First-principles data

Q: What does PET-OMAD-S (machine-learned potential) give for NaCaCdAs (space group F-43m)?
A: The shear modulus (Hill average) is 18.89 GPa, the Young's modulus (Hill average) is 48.24 GPa, the elastic constant C11 is 60.38 GPa, the elastic constant C12 is 23.91 GPa, the elastic constant C44 is 19.34 GPa and the Poisson's ratio (Hill average) is 0.277.

Task: estimate the r2SCAN result for Y3Mg3PtCuAg (space group P-6).
Answer: bulk modulus 68 GPa

Q: What does SOGGA give for Sn substituting for Zr (Sn_Zr) (17-fold site) in Zr5Ga3O (space group P6_3/mcm) (substituted fraction x = 1/20)?
A: The density of states within about 0.4 eV of the Fermi level is 0.603 states/eV per atom.

Task: estimate the DD-RSH-CAM result for a Zn vacancy defect (Vac_Zn) in MgZnSeS (space group R3m) (remark: further charges may be stable).
Answer: transition level above valence band (-1/-2) 1.59 eV and transition level below conduction band (-1/-2) 2.27 eV

Q: What does r2SCAN, for the best-conducting or the mean polarisation give for Na2TlW2Mo2O12 (space group P-4m2)?
A: The energy of the lowest plasmon for the best-conducting or the mean polarisation is 1.91 eV.

Q: What does r2SCAN with HSE06 band edges give for a Ta vacancy defect (Vac_Ta) in Bi7Ta3O18 (space group P1) (1a position (0.83, 0.65, 0.79), optimal growth conditions for forming this defect) (remark: further charges may be stable)?
A: The formation energy with Fermi level in mid gap is 1.88 eV.

Task: estimate the MS0 result for FeNi4 (space group I4/m).
Answer: density of states within about 0.4 eV of the Fermi level 0.756 states/eV per atom, spin polarisation near the Fermi level -60.45 % and largest spin moment on one atom 3.049 μB

Task: estimate the r2SCAN+rVV10 result for a film of tetragonal YB4(110) on tetragonal SrTiN2(001).
Answer: shortest distance across 1.48 Å and interface dipole 3.16 eV